DFT results

* orthorhombic AlIn2Sb3 in C222_1: DFT-r2SCAN unit cell volume (24 atoms) 794.7 Å³
* tetragonal Pd3Cr in I4/mmm: PET-OMat-S (machine-learned potential) unit cell volume 238.1 Å³, number of formula units Z 4
* rhombohedral In5P4As in R3m: DFT-r2SCAN conventional cell volume (hexagonal axes) 788.1 Å³, number of formula units Z 3
* trigonal Sc2YS3 in P-3m1: r²SCAN+SOC unit cell volume 112.8 Å³, number of atoms in the cell 6, volume per atom 18.80 Å³
* cubic VRbCl6 in F-43m: DFT-r2SCAN unit cell volume 950.5 Å³, number of atoms in the cell 32
* triclinic SbBrCl3 in P1: optB86b-vdW unit cell volume 308.1 Å³, number of atoms in the cell 10, volume per atom 30.81 Å³
* tetragonal NiW3Ti2 in P4/mmm: BEEF-vdW conventional cell volume 92.28 Å³, number of formula units Z 1
* tetragonal Ni2FeMgC in P4/mmm: PET-OMat-S (machine-learned potential) unit cell volume 54.70 Å³, number of formula units Z 1
* cubic GaMgIr2 in Fm-3m: WC unit cell volume 224.2 Å³, number of atoms in the cell 16
* cubic AgV3 in Pm-3m: r²SCAN+rVV10 conventional cell volume 56.73 Å³, number of atoms in the cell 4
* orthorhombic CdCu2Y2 in Immm: optB88-vdW conventional cell volume 208.3 Å³, number of formula units Z 2
* orthorhombic CuRu2Sc3 in Cmmm: r²SCAN+rVV10 unit-cell volume (Z = 2) 195.4 Å³
* cubic Al3GaAs4 in P-43m: revTPSS volume of the conventional unit cell 183.5 Å³, number of formula units Z 1, volume per atom 22.94 Å³
* rock-salt CaTe in Fm-3m: DFT-r2SCAN volume of the unit cell 260.6 Å³, number of atoms in the cell 8
* hexagonal Na2Te in P6_3/mmc: SevenNet-0 (machine-learned potential) cell volume (Z = 2) 169.8 Å³
* greenockite (CdS): DFT-r2SCAN volume of the conventional unit cell 101.3 Å³, number of formula units Z 2